First-principles data

WMn2AlB4 (Pmmm), on the lattice of CrMn2AlB4 / DFT-PBEsol / bulk modulus: 348 GPa
BaMg(SeO4)2 (R-3) / DFT-r2SCAN / theoretical least direct gap: 4.67 eV
LaAu2Sb (Pmmn) / DFT-r2SCAN / width of hyperbolic range: 0.00 eV / mean interband ε2 from 800 to 2500 nm: 37
Ca2AcPBr4 (P3m1) / r2SCAN+U ΔSCF, scaled to measurement / estimated energy of Ce³⁺'s lowest 4f-5d absorption: 2.40 eV
amorphous O66.67Zr16.67Si16.67, W-on-Zr substitution (W_Zr), site average / DFT-r2SCAN (remark: the same calculation in HSE06 failed its lab check; a learned potential made the glass) / transition level above valence band (+2/+1): 2.08 eV / transition level above valence band (+1/0): 3.00 eV / transition level above valence band (0/-1): 3.77 eV
Ti6N5(10-1) (C2/m), terminated by Ti over Ti4N5 / DFT-r2SCAN / work function: 2.95 eV
MnSO3 (R-3) / r2SCAN+U / elastic constant (C15): 2.3 GPa
La4C2N5 (C2/m) / DFT-r2SCAN / elastic constant (C46): 3.9 GPa
Y2ThSi4 (Immm) / DFT-r2SCAN / interband ε2 (0.5 eV): 37 / interband ε2 (0.75 eV): 39 / interband ε2 (1 eV): 34 / interband ε2 (1.25 eV): 35 / interband ε2 (1.5 eV): 30 / interband ε2 (2 eV): 17
CrMnRuGe (F-43m) / r2SCAN + spin-orbit coupling / spin magnetisation: 0.22 T
AgAlTe2 (I-42d), Ag vacancy / DFT-HSE06 / transition level above valence band (0/-1): 0.07 eV / transition level below conduction band (0/-1): 2.05 eV
Ti3V2Si3(10-12) (P6_3/mcm) / DFT-r2SCAN / work function: 4.25 eV